Computed values

We ran r²SCAN on Pt4 Rh4 Ru1 in I4/mmm, #139 and found that its ΔE_hull is 8 meV per atom, its atomization energy per atom is 5.67 eV/atom, its Fermi-level density of states is 1.38 per eV per atom, its unenhanced Sommerfeld coefficient γ is 29.34 mJ/(mol K²), its density is 16.55 g/cm3 and its DFT+SOC formation energy is -0.027 eV/atom.
When Ge1 Ni1 Y1 in Imm2, #44 is calculated with r²SCAN, the ΔE_hull is 8 meV per atom, the atomization energy per atom is 5.04 eV/atom, the Fermi-level density of states is 0.42 per eV per atom, the unenhanced Sommerfeld coefficient γ is 2.97 mJ/(mol K²) and the density is 6.90 g/cm3.
When Ga5 H15 Rb8 in Fd-3, #203 is calculated with r²SCAN, the constant-volume heat capacity at 50 K is 227 J/(mol K), the constant-volume heat capacity at 100 K is 311 J/(mol K), the constant-volume heat capacity at 200 K is 406 J/(mol K), the constant-volume heat capacity at 298 K is 473 J/(mol K), the constant-volume heat capacity at 600 K is 588 J/(mol K) and the constant-volume heat capacity at 1000 K is 647 J/(mol K).
We ran r²SCAN on Cr3Si-type Nb3Pt and found that its lowest ω_opt(Γ) (< 0 if imaginary) is 56.22 cm⁻¹, its α_V/3 (300 K) is 6.413 ×10⁻⁶ K⁻¹, its macroscopic Grüneisen parameter at 300 K is 1.769, its heat capacity at constant pressure (300 K) is 99.36 J/(mol K) and its entropy at 298.15 K is 145.12 J/(mol K).
When Hf3 N1 Ni1 in Cmcm, #63 is calculated with PBEsol+DMFT, the Sommerfeld constant is 5.050 mJ/(mol K²).
When OsAl2 in I4/mmm is calculated with r²SCAN, the vibrational entropy at 50 K is 3.3 J/(mol K), the vibrational entropy at 100 K is 15.3 J/(mol K), the vibrational entropy at 200 K is 44.4 J/(mol K), the vibrational entropy at 298 K is 68.1 J/(mol K), the vibrational entropy at 600 K is 116.1 J/(mol K) and the vibrational entropy at 1000 K is 153.3 J/(mol K).
When In1 Nb1 in P21/m, #11 is calculated with PBEsol+DMFT, the Sommerfeld constant is 1.828 mJ/(mol K²).
When Ba3 Ca2 Sr1 Te6 in C2/m, #12 is calculated with r2SCAN+rVV10, the vibrational entropy at 50 K is 98 J/(mol K), the vibrational entropy at 100 K is 246 J/(mol K), the vibrational entropy at 200 K is 434 J/(mol K), the vibrational entropy at 298 K is 550 J/(mol K), the vibrational entropy at 600 K is 757 J/(mol K) and the vibrational entropy at 1000 K is 910 J/(mol K).
When amorphous Si0.59Al0.24Ba0.17O1.71 is calculated with r2SCAN+rVV10 (remark: a learned potential made the glass), the phonon entropy at 300 K is 2.00 k_B per atom and the zero-point energy per atom is 93.7 meV per atom.
When ZrAuZnSn in Pmmm is calculated with r²SCAN, the ΔE_hull is 23 meV per atom, the atomization energy per atom is 3.88 eV/atom, the Fermi-level density of states is 0.32 per eV per atom, the unenhanced Sommerfeld coefficient γ is 3.04 mJ/(mol K²), the density is 10.35 g/cm3 and the DFT+SOC formation energy is -0.428 eV/atom.
We ran r2SCAN+rVV10 on amorphous Ge0.05Se0.95 (remark: a learned potential made the glass) and found that its phonon entropy at 300 K is 5.35 k_B per atom and its zero-point energy per atom is 24.7 meV per atom.
We ran r²SCAN on Au3 Sc1 Sn4 Sr2 in P-4m2, #115 and found that its ΔE_hull is 94 meV per atom, its atomization energy per atom is 3.74 eV/atom, its Fermi-level density of states is 0.34 per eV per atom, its unenhanced Sommerfeld coefficient γ is 8.1 mJ/(mol K²), its density is 8.34 g/cm3 and its DFT+SOC formation energy is -0.660 eV/atom.
When La1 Np1 Sn6 in P4/mmm, #123 is calculated with r²SCAN, the ΔE_hull is 0.0 meV per atom, the atomization energy per atom is 3.95 eV/atom, the Fermi-level density of states is 0.61 per eV per atom, the unenhanced Sommerfeld coefficient γ is 11.44 mJ/(mol K²), the density is 8.44 g/cm3 and the DFT+SOC formation energy is -0.446 eV/atom.
We ran r2SCAN+rVV10 on Cl7 Cs2 Cu2 Tl1 in I4/mmm, #139 and found that its ΔE_hull is 32 meV per atom, its atomization energy per atom is 3.18 eV/atom, its Fermi-level density of states is 0.19 per eV per atom, its unenhanced Sommerfeld coefficient γ is 5.5 mJ/(mol K²), its density is 4.51 g/cm3 and its DFT+SOC formation energy is -1.387 eV/atom.
We ran r²SCAN on As1 Co2 N1 Y1 in Cmcm, #63 and found that its ΔE_hull is 83 meV per atom, its atomization energy per atom is 5.03 eV/atom, its Fermi-level density of states is 0.52 per eV per atom, its unenhanced Sommerfeld coefficient γ is 6.15 mJ/(mol K²) and its density is 7.38 g/cm3.
When WCr in Imma is calculated with PBEsol+DMFT, the Sommerfeld constant is 3.350 mJ/(mol K²).